First-principles data

We ran r2SCAN+D4 on ordered SbTe0.5Se2.5 in Cmcm and found that its volume of the conventional unit cell (32 atoms) is 1031 Å³ and its volume per atom is 32.21 Å³.
When fcc titanium is calculated with WC, the unit cell volume is 66.68 Å³, the number of atoms in the cell is 4 and the volume per atom is 16.67 Å³.
We ran r2SCAN on full-Heusler Co2MnSi and found that its unit-cell volume (16 atoms) is 174.1 Å³.
We ran r2SCAN on MgCo in P4/nmm and found that its volume of the unit cell is 61.80 Å³ and its number of formula units Z is 2.
When cadmium metasilicate (CdSiO3) in R32 is calculated with PBE, the unit cell volume (hexagonal axes) is 317.1 Å³ and the number of atoms in the cell is 30.
We ran PBEsol on Hf2TiC2N in P3m1 and found that its unit cell volume (Z = 1) is 67.56 Å³.
We ran LDA on Ge2SbAlS5 in P3m1 and found that its unit-cell volume (9 atoms) is 173.8 Å³.
We ran vdW-DF-cx on La2O2Se in P-3m1 and found that its unit cell volume (Z = 1) is 102.5 Å³ and its volume per atom is 20.49 Å³.